Simulation summary

| Crystal | Space group | Method | Result | expt. |
|---|---|---|---|---|
| aphthitalite (K3Na(SO4)2) | - | HSE | calculated direct gap Eg^dir 7.38 eV; density ρ 2.64 g/cm3; energy above the lowest-energy combination of other phases -2 meV atom⁻¹ | density 2.7 g/cm³ (glaserite (aphthitalite)) |
| Sc2(CN2)3 | R-3c | r²SCAN | calculated direct gap Eg^dir 3.73 eV | - |
| KLuHgF6 | Imm2 | HSE | calculated direct gap Eg^dir 5.04 eV | - |
| PbBiO2Br | I4mm | HSE | calculated direct gap Eg^dir 2.90 eV | PbBiO2Br (I4/mmm): band gap 2.47 eV |
| rock-salt NaCl | Fm-3m | HSE | calculated direct gap Eg^dir 6.65 eV | band gap 8.44 eV (rock salt (B1)) |
| PbPdO2 | Imma | HSE | calculated direct gap Eg^dir 1.59 eV | - |
| As3SeCl | P31m | HSE | calculated direct gap Eg^dir 1.60 eV | - |
| Cs2TiS4 | C2/c | r2SCAN+rVV10 | calculated direct gap Eg^dir 1.57 eV | - |